Calculated properties

1. WGe2 in I4/mmm: r²SCAN unit cell volume 90.34 Å³, number of formula units Z 2